[r2SCANh] rhombohedral Tl2CaTe2 (space group R-3m, #166): computed minimum direct band gap = 1.92 eV, mass per unit volume = 6.62 g/cm^3, E_hull (compound itself excluded from the hull) = 17 meV per atom
[r2SCAN] Rh8InSb2 (space group Immm): bandwidth of hyperbolic dispersion = 0.00 eV, mean imaginary part of the interband dielectric function from 800 to 2500 nm = 67
[r2SCAN] orthorhombic BaSrAuGe3 (space group Fmmm, #69): average Bader volume per Ba atom = 27.1 Å3, average Bader volume per Sr atom = 20.8 Å3, average Bader volume per Au atom = 30.9 Å3, average Bader volume per Ge atom = 26.8 Å3
[HSE06] orthorhombic aluminium (space group Cmcm, #63): lowest optical-branch frequency at the BZ center (negative for an imaginary mode) = 153.7 cm^-1
[r2SCAN+D3(BJ)-ATM] Al4NP2As (space group Pmm2), -0.5% uniaxial strain along [001] (remark: doubtful): orientationally averaged electronic relative permittivity ε_r,∞ = 7.708, direction-averaged n(0) = 2.776
[r2SCAN] orthorhombic Ti2Pd6Cu (space group Fmmm, #69): average Bader volume per Ti atom = 9.1 Å3, average Bader volume per Pd atom = 17.1 Å3, average Bader volume per Cu atom = 11.8 Å3
[r2SCAN] hexagonal UCoSn (space group P-62m, #189): G-modulus = 57.1 GPa, Young's modulus = 146 GPa, Poisson's ratio (μ) = 0.28, mass per unit volume = 11.7 g/cm^3, B = 108 GPa, A^U = 0.15
[r2SCAN with HSE06 band edges] cubic ZrAuIn (space group F-43m, #216), zirconium vacancy (V_{Zr}), at the chemical potential limit most favorable to the defect: defect formation energy ΔH_D,q (q = 0, E_F = E_V) = 3.71 eV, defect formation energy ΔH_D,q (q = -1, E_F = E_V) = 3.89 eV, defect formation energy ΔH_D,q (q = -3, E_F = E_V) = 4.62 eV, defect formation energy ΔH_D,q (q = -4, E_F = E_V) = 5.39 eV
[r2SCAN-L] Ca2Ag2Te2ICl (space group C2/m) (remark: doubtful: it includes the strain energy of another functional's geometry): E_form = -1.32 eV/atom
[r2SCAN shifted to the HSE06 gap + SOC] tetragonal RbTlCl2 (space group P4/mmm, #123): n_∞ = 2.00, optical dielectric constant = 3.99, index of refraction n for 589 nm light = 2.08, optical birefringence (λ → ∞) = 0.004, birefringence (λ = 589 nm) = 0.005, Abbe number (ν_d) = 16
[r2SCAN+rVV10] rhombohedral La8Ir3AuTe4 (space group R-3m, #166): real part of the dielectric function at 633 nm = 9.0, imaginary part of the dielectric function at 633 nm = 5.1
[r2SCAN with HSE06 band edges] olivine-type Mg2SnS4, tin self-interstitial (Sn_{i}) (remark: further charges may be stable): (4+/3+) thermodynamic transition level above the valence band edge = 0.61 eV, (4+/3+) thermodynamic transition level below the conduction band edge = 2.63 eV, (3+/2+) thermodynamic transition level above the valence band edge = 0.74 eV, (3+/2+) thermodynamic transition level below the conduction band edge = 2.51 eV, (2+/0) thermodynamic transition level above the valence band edge = 2.00 eV, (2+/0) thermodynamic transition level below the conduction band edge = 1.24 eV
[r2SCAN] tetragonal YPd7P2 (space group I4/mmm, #139): average Bader volume per Y atom = 13.2 Å3, average Bader volume per Pd atom = 17.2 Å3, average Bader volume per P atom = 13.1 Å3
[r2SCAN] SrMg4Ir (space group Pmma): B_0 = 41 GPa
[r2SCAN] tetragonal HoBi2O4Cl (space group P4/mmm, #123), evaluated at temperature T = 300 K: median phonon mean free path for heat conduction = 27 nm, v_median of heat-carrying phonons = 2.2 km s⁻¹, median lifetime of the phonons responsible for heat conduction = 13 ps
[PBEsol] TiAu9 (space group C2/m): B_0 = 175 GPa
[PBEsol] L12 Fe3Ge, biaxially strained by -0.8% in the (001) plane: computed energy gap = 0.00 eV
[rVV10] rhombohedral Ag2TcBr6 (space group R-3, #148), nanosheet, N = 2 layers: cleavage energy E_cl = 0.36 J m-2
[r2SCAN+rVV10] trigonal PbY2I2 (space group P-3m1, #164): total DOS at the Fermi energy calculated with SOC = 0.09 per eV per atom
[r2SCAN and HSE06] orthorhombic CaCu3O4 (space group Cmmm, #65): wavenumber of the highest-lying longitudinal polar phonon = 702 cm^-1
[r2SCAN+rVV10 shifted to the HSE06 gap] C32H24N2O14Rh2 (space group P-1): n_∞ = 1.79, optical dielectric constant = 3.21, index of refraction n for 589 nm light = 1.88, optical birefringence (λ → ∞) = 0.286, birefringence (λ = 589 nm) = 0.364, optical absorption edge at 1 μm⁻¹ (direct transitions only) = 2.29 eV
[r2SCAN0] triclinic Ca7Ag(O2)8 (space group P1, #1): mass per unit volume = 3.60 g/cm^3, E_hull (compound itself excluded from the hull) = 83 meV per atom
[r2SCAN] RhBO3 (space group R-3c): volume per atom = 9.0 Å^3/atom
[r2SCAN] tetragonal PbTiO4 (space group I41md, #109): total infrared absorption intensity = 10191 km/mol, wavenumber of the highest-lying longitudinal polar phonon = 716 cm^-1
[BEEF-vdW] tetragonal AlB4N5 (space group I-4, #82): E_form = -1.03 eV/atom
[r2SCAN] tetragonal MnFeCo2 (space group P4/mmm, #123): per-atom electron population of the occupied Mn(3d) states = 5.8, normalized first moment of the occupied Mn 3d projected density of states about E_F = -1.95 eV, per-atom electron population of the occupied Fe(3d) states = 6.6, normalized first moment of the occupied Fe 3d projected density of states about E_F = -2.84 eV, per-atom electron population of the occupied Co(3d) states = 7.8, normalized first moment of the occupied Co 3d projected density of states about E_F = -1.99 eV
[HSE06] Rb2LiCrI6 (space group C2/m): computed energy gap = 2.03 eV
[r2SCAN+rVV10] P6422 TaSi2(10-10) on F-43m ErNiSb(100) (remark: this method failed a lab check: work of separation): work per unit area to separate the interface into two free surfaces = 2.78 J m-2
[r2SCAN] tetragonal Ni9InAl2 (space group P4/mmm, #123): per-atom electron population of the occupied Ni(3d) states = 8.9, normalized first moment of the occupied Ni 3d projected density of states about E_F = -1.95 eV, per-atom electron population of the occupied In(5s) states = 1.3, normalized first moment of the occupied In 5s projected density of states about E_F = -6.72 eV, per-atom electron population of the occupied In(5p) states = 2.4, normalized first moment of the occupied In 5p projected density of states about E_F = -4.14 eV
[r2SCAN] AgRhSnS3 (space group Cmcm): per-atom electron population of the occupied Sn(5p) states = 2.1, per-atom electron population of the occupied S(3p) states = 4.5, normalized first moment of the occupied S 3p projected density of states about E_F = -3.48 eV
[r2SCAN+rVV10] YNiSb(100)/ThOTe(001) interface: work per unit area to separate the interface into two free surfaces = 0.889 J m-2, shortest film–substrate distance = 2.55 Å, interfacial dipole energy = -0.536 eV
[r2SCAN] trigonal Pb2SnSTe2 (space group P3m1, #156), biaxially strained by +1.6% in the (0001) plane: lowest optical-branch frequency at the BZ center (negative for an imaginary mode) = -43.47 cm^-1